First-principles data

According to r2SCAN+rVV10, Ag2ZnPtS4 (silver zinc platinum sulfide) (C2/m) has a unit cell volume (32 atoms) of 587.8 Å³. At the DFT-r2SCAN level, Sr3Hf2ZrO9 (P4/mmm) shows a volume of the unit cell (15 atoms) of 209.9 Å³ and a volume per atom of 13.99 Å³.